Simulation summary

r²SCAN, quasi-harmonic to first order, at constant pressure, with the electrons' part, if any gives BeGeP2Se2Zn2 (space group #115) a heat capacity at constant pressure at 300 K by r2SCAN of 176.8 J/(mol K). r²SCAN, quasi-harmonic to first order, at constant pressure, with the electrons' part, if any predicts that AlB3Sc (space group #166) has a heat capacity at constant pressure at 300 K by r2SCAN of 84.5 J/(mol K). DFT-r2SCAN gives NiPdY (space group #74) an energy above hull of 92 meV/atom, a cohesive energy of 4.88 eV/atom, a states at Fermi level of 0.46 per eV per atom, an unenhanced Sommerfeld coefficient of 3.27 mJ/(mol K²) and a density of 8.32 g/cm³. first-order quasi-harmonic phonons in HSE06 (with r²SCAN's k-mesh correction) gives HfO5Y2 (space group #63) a mean linear thermal expansion at 300 K by HSE06 of 4.5 10⁻⁶/K, a mean linear thermal expansion from 300 to 1000 K by HSE06 of 5.6 10⁻⁶/K, a mean Grüneisen parameter at 300 K by HSE06 of 0.96, a thermal pressure coefficient at 300 K by HSE06 of 2.03 MPa/K, a Reuss bulk modulus at 300 K by HSE06 of 149.8 GPa and a heat capacity at constant pressure at 300 K by HSE06 of 158.4 J/(mol K). PBEsol+DMFT gives gamma-TiAl (space group P4/mmm) an electronic heat capacity coefficient γ of 5.852 mJ/(mol K²). DFT-r2SCAN gives PdAg4Au4 (space group I4/mmm) an energy above hull of 11 meV/atom, a cohesive energy of 3.34 eV/atom, a states at Fermi level of 0.27 per eV per atom, an unenhanced Sommerfeld coefficient of 5.67 mJ/(mol K²), a density of 14.31 g/cm³ and a formation energy with spin-orbit coupling of -0.085 eV/atom. DFT-r2SCAN predicts that BiLaNi (space group #216) has a vibrational entropy (50 K) of 20.4 J/(mol K), a vibrational entropy (100 K) of 56.1 J/(mol K), a vibrational entropy (200 K) of 102.9 J/(mol K), a vibrational entropy (298 K) of 131.7 J/(mol K), a vibrational entropy (600 K) of 183.6 J/(mol K) and a vibrational entropy (1000 K) of 221.7 J/(mol K). DFT-r2SCAN gives Au4Sc5Sn (space group #123) an energy above hull of 51 meV/atom, a cohesive energy of 4.50 eV/atom, a states at Fermi level of 0.67 per eV per atom, an unenhanced Sommerfeld coefficient of 15.8 mJ/(mol K²), a density of 9.36 g/cm³ and a formation energy with spin-orbit coupling of -0.816 eV/atom. DFT-r2SCAN gives As2MgNi4 (space group #136) an energy above hull of 11 meV/atom, a cohesive energy of 4.05 eV/atom, a states at Fermi level of 0.50 per eV per atom, an unenhanced Sommerfeld coefficient of 8.26 mJ/(mol K²) and a density of 7.30 g/cm³. PBEsol+DMFT predicts that Mo2Se6V (space group #8) has an electronic heat capacity coefficient γ of 17.685 mJ/(mol K²). PBEsol+DMFT gives CHf6Ni2O (space group #12) an electronic heat capacity coefficient γ of 10.46 mJ/(mol K²). DFT-r2SCAN gives Cu2F9Tl3Zn (space group #164) an energy above hull of 34 meV/atom, a cohesive energy of 3.58 eV/atom, a states at Fermi level of 0.11 per eV per atom, an unenhanced Sommerfeld coefficient of 3.8 mJ/(mol K²), a density of 7.84 g/cm³ and a formation energy with spin-orbit coupling of -1.982 eV/atom. DFT-r2SCAN gives La2Pd3Si5 (space group Ibam) an energy above hull of 0.0 meV/atom, a cohesive energy of 5.22 eV/atom, a states at Fermi level of 0.26 per eV per atom, an unenhanced Sommerfeld coefficient of 6.1 mJ/(mol K²) and a density of 6.77 g/cm³. DFT-r2SCAN predicts that NdSnZn (space group #194) (remark: 4f levels left out) has an energy above hull of 0.0 meV/atom, a states at Fermi level of 0.18 per eV per atom, an unenhanced Sommerfeld coefficient of 1.26 mJ/(mol K²), a density of 7.33 g/cm³ and a formation energy with spin-orbit coupling of -0.739 eV/atom. PBEsol+DMFT gives AlMoW6 (space group #123) an electronic heat capacity coefficient γ of 10.968 mJ/(mol K²). DFT-r2SCAN gives CuIr2Te4 (space group #227) an energy above hull of 7 meV/atom, a cohesive energy of 4.18 eV/atom, a states at Fermi level of 0.59 per eV per atom, an unenhanced Sommerfeld coefficient of 9.73 mJ/(mol K²), a density of 9.40 g/cm³ and a formation energy with spin-orbit coupling of -0.287 eV/atom.